{"formula": "SnGeSSe3", "sg": "Pm", "xc": "rVV10", "volume [A^3/atom]": 24.4}